Q: What does hybrid DFT (HSE06) give for Sr2TeF2 in I4/mmm, tetragonal (remark: doubtful: it includes the strain energy of another functional's geometry)?
A: The E_form is -3.21 eV atom⁻¹.

Task: estimate the DFT (r2SCAN) result for nickel tin telluride (Ni2Sn4Te) in P-3m1, trigonal.
Answer: E_form -0.11 eV atom⁻¹

Q: What does DFT (r2SCAN) give for Ti2Se in Pnnm?
A: The E_form is -0.93 eV atom⁻¹.

Q: What does r²SCANh give for LuCuTe2 in P3m1?
A: The E_form is -1.04 eV atom⁻¹.

Q: What does DFT (r2SCAN) give for BeInAlTe2Se2 in C2?
A: The E_form is -0.68 eV atom⁻¹.

Task: estimate the MS-PBEl result for MgZnCdHgSe4 in I-4.
Answer: E_form -0.67 eV atom⁻¹

Task: estimate the DFT (r2SCAN) result for zirconium manganese germanide (ZrMn2Ge2) in I4/mmm, tetragonal.
Answer: E_form -0.42 eV atom⁻¹

Task: estimate the r²SCAN+rVV10 result for Cs2Y2SeS3 in P3m1, trigonal.
Answer: E_form -2.14 eV atom⁻¹

Q: What does SevenNet-0 (machine-learned potential) give for calcium tin lead sulfide (Ca3Sn2PbS6) in C2/m, monoclinic?
A: The E_form is -1.27 eV atom⁻¹.

Task: estimate the DFT (r2SCAN) result for intermetallic Cr2Ni3Rh4 in C2/m, monoclinic.
Answer: E_form -0.04 eV atom⁻¹

Task: estimate the DFT (r2SCAN) result for Li2RhGa in F-43m.
Answer: E_form -0.49 eV atom⁻¹

Q: What does vdW-DF-cx give for neodymium osmium bromide (NdOsBr) in P-3m1, trigonal?
A: The E_form is -0.92 eV atom⁻¹.

Task: estimate the DFT (r2SCAN) result for intermetallic LaCoPd2Ga4 in R-3m, rhombohedral.
Answer: E_form -0.58 eV atom⁻¹

Q: What does DFT (r2SCAN) give for ScZn2Ge in P4/mmm?
A: The E_form is -0.44 eV atom⁻¹.

Q: What does revTPSS give for cadmium mercury telluride (Cd2Hg3Te5) in I-4m2, tetragonal?
A: The E_form is -0.20 eV atom⁻¹.

Q: What does r²SCAN+rVV10 give for barium copper telluride (BaCu3Te3) in P6_3/m, hexagonal?
A: The E_form is -0.58 eV atom⁻¹.

Task: estimate the DFT (PBEsol) result for intermetallic MgSn2Bi2 in Cmc2_1, orthorhombic.
Answer: E_form -0.05 eV atom⁻¹

Task: estimate the SCAN+rVV10 result for MgMn2O4 in R3m (remark: not the ground state; doubtful: it includes the strain energy of another functional's geometry).
Answer: E_form -2.42 eV atom⁻¹

Measurements on MnHg (Pm-3m) find a formation enthalpy of -1 kcal/mol.
Q: What does DFT (r2SCAN) give for CsCl-type MnHg in Pm-3m, cubic?
A: The E_form is 0.04 eV atom⁻¹.

Task: estimate the DFT (r2SCAN) result for TlBO2 in P4_1, tetragonal.
Answer: E_form -1.97 eV atom⁻¹

Q: What does SevenNet-0 (machine-learned potential) give for Hf4C3S in Cmmm?
A: The E_form is -1.16 eV atom⁻¹.

Task: estimate the r²SCAN+rVV10 result for rubidium potassium indium bromide (RbK2In3Br6) in C2/m, monoclinic.
Answer: E_form -1.31 eV atom⁻¹

Task: estimate the PET-MAD-S 1.6 (machine-learned potential) result for Rb2Sn2AsBi in P3m1, trigonal.
Answer: E_form -0.41 eV atom⁻¹

Q: What does DFT (r2SCAN) give for intermetallic Sc2Pd5Cu in Pbam, orthorhombic?
A: The E_form is -0.83 eV atom⁻¹.